Calculated properties

When AgPdO2 (space group Pmmm) is calculated with r2SCAN meta-GGA, the cell volume is 54.52 Å³ and the number of formula units Z is 1.
When SrMg2In (space group P4/mmm) is calculated with PET-MAD-S 1.6 (machine-learned potential) (remark: doubtful: it relaxed to a cell whose proportions differ from the given one's by over 8%), the cell volume is 114.9 Å³, the number of atoms in the cell is 4 and the volume per atom is 28.72 Å³.
We ran WC on Pd4SnBi (space group F-43m) and found that its cell volume (24 atoms) is 437.2 Å³.
When LiOsCl6 (space group P-1) is calculated with DFT (PBEsol), the cell volume is 173.4 Å³ and the number of formula units Z is 1.
When alpha-quartz-type beryllium fluoride is calculated with DFT (PBE), the cell volume (9 atoms) is 109.1 Å³.
We ran DFT (PBEsol) on Mg2Ga2AlVS6Se2 (space group Cm) and found that its cell volume is 635.1 Å³, its number of atoms in the cell is 28 and its volume per atom is 22.68 Å³.
When Zr2N2O (space group I4/mmm) is calculated with DFT-LDA, the cell volume (10 atoms) is 169.6 Å³.
When ZrNb4VIr2 (space group P-4m2) is calculated with DFT (PBEsol), the cell volume (Z = 1) is 132.1 Å³.